Calculated properties

orthorhombic La3RhSn [Pnma, No. 62] by DFT (r2SCAN) -> energy above the hull (EAH) 4 meV/atom, cohesive energy 4.91 eV atom⁻¹, total DOS at the Fermi energy 0.74 per eV per atom, γ_bare 8.70 mJ/(mol K²), calculated density 6.90 g/cm3, formation energy per atom including spin-orbit coupling -0.809 eV atom⁻¹
tetragonal GdCoIn5 [P4/mmm, No. 123] by DFT (r2SCAN) -> energy above the hull (EAH) 2 meV/atom, cohesive energy 3.27 eV atom⁻¹, total DOS at the Fermi energy 0.33 per eV per atom, γ_bare 5.46 mJ/(mol K²), calculated density 8.45 g/cm3
orthorhombic YScCr2B8 [Pmc21, No. 26] by DFT (r2SCAN) -> energy above the hull (EAH) 10 meV/atom, cohesive energy 6.10 eV atom⁻¹, total DOS at the Fermi energy 0.04 per eV per atom, γ_bare 1.2 mJ/(mol K²), calculated density 4.77 g/cm3
tetragonal Sr2NiAl4Ge2 [I4/mmm, No. 139] by DFT (r2SCAN) -> energy above the hull (EAH) 1 meV/atom, cohesive energy 3.93 eV atom⁻¹, total DOS at the Fermi energy 0.19 per eV per atom, γ_bare 4.14 mJ/(mol K²), calculated density 4.37 g/cm3
monoclinic Ba2Mg3Ag2 [C2/m, No. 12] by DFT (r2SCAN) -> energy above the hull (EAH) 67 meV/atom, cohesive energy 2.27 eV atom⁻¹, total DOS at the Fermi energy 0.58 per eV per atom, γ_bare 9.59 mJ/(mol K²), calculated density 4.38 g/cm3
Hf2Rh2Ag [P4/mbm] by DFT (r2SCAN) -> energy above the hull (EAH) 111 meV/atom, cohesive energy 5.94 eV atom⁻¹, total DOS at the Fermi energy 0.66 per eV per atom, γ_bare 7.75 mJ/(mol K²), calculated density 12.5 g/cm3, formation energy per atom including spin-orbit coupling -0.650 eV atom⁻¹
tetragonal CaTaPd6 [P4/mmm, No. 123] by DFT (r2SCAN) -> energy above the hull (EAH) 0.0 meV/atom, cohesive energy 4.89 eV atom⁻¹, total DOS at the Fermi energy 0.24 per eV per atom, γ_bare 4.64 mJ/(mol K²), calculated density 11.09 g/cm3, formation energy per atom including spin-orbit coupling -0.559 eV atom⁻¹
orthorhombic Y2Ga3Al3 [Pmmm, No. 47] by DFT (r2SCAN) -> energy above the hull (EAH) 72 meV/atom, cohesive energy 3.92 eV atom⁻¹, total DOS at the Fermi energy 0.37 per eV per atom, γ_bare 6.96 mJ/(mol K²), calculated density 5.10 g/cm3
CrFe14Ge [Cmmm] by DFT (r2SCAN) -> energy above the hull (EAH) 41 meV/atom, cohesive energy 4.54 eV atom⁻¹, total DOS at the Fermi energy 0.62 per eV per atom, γ_bare 23.5 mJ/(mol K²), calculated density 7.89 g/cm3
rhombohedral Pd12Au6Sb [R-3, No. 148] by DFT (r2SCAN) -> energy above the hull (EAH) 2 meV/atom, cohesive energy 3.98 eV atom⁻¹, total DOS at the Fermi energy 0.58 per eV per atom, γ_bare 26.2 mJ/(mol K²), calculated density 14.15 g/cm3, formation energy per atom including spin-orbit coupling -0.177 eV atom⁻¹
tetragonal Mg2PtAu [P4/mmm, No. 123] by DFT (r2SCAN) -> energy above the hull (EAH) 12 meV/atom, cohesive energy 3.88 eV atom⁻¹, total DOS at the Fermi energy 0.31 per eV per atom, γ_bare 2.92 mJ/(mol K²), calculated density 11.11 g/cm3, formation energy per atom including spin-orbit coupling -0.732 eV atom⁻¹
orthorhombic MgPt2In2 [Pmmn, No. 59] by DFT (r2SCAN) -> energy above the hull (EAH) 47 meV/atom, cohesive energy 4.26 eV atom⁻¹, total DOS at the Fermi energy 0.40 per eV per atom, γ_bare 4.65 mJ/(mol K²), calculated density 10.98 g/cm3, formation energy per atom including spin-orbit coupling -0.652 eV atom⁻¹
La6AgAu [I4/mmm] by DFT (r2SCAN) -> energy above the hull (EAH) 7 meV/atom, cohesive energy 4.03 eV atom⁻¹, total DOS at the Fermi energy 0.92 per eV per atom, γ_bare 17.36 mJ/(mol K²), calculated density 7.19 g/cm3, formation energy per atom including spin-orbit coupling -0.303 eV atom⁻¹
rhombohedral SrCaRhSi [R3m, No. 160] by r2SCAN+rVV10 -> energy above the hull (EAH) 80 meV/atom, cohesive energy 4.29 eV atom⁻¹, total DOS at the Fermi energy 0.83 per eV per atom, γ_bare 7.80 mJ/(mol K²), calculated density 3.67 g/cm3
In3Bi [Immm] by r2SCAN+rVV10 -> energy above the hull (EAH) 71 meV/atom, cohesive energy 2.57 eV atom⁻¹, total DOS at the Fermi energy 0.51 per eV per atom, γ_bare 4.76 mJ/(mol K²), calculated density 8.33 g/cm3, formation energy per atom including spin-orbit coupling 0.047 eV atom⁻¹
cubic NbCoCuAl [F-43m, No. 216] by DFT (r2SCAN) -> energy above the hull (EAH) 110 meV/atom, cohesive energy 4.92 eV atom⁻¹, total DOS at the Fermi energy 0.11 per eV per atom, γ_bare 1.00 mJ/(mol K²), calculated density 7.49 g/cm3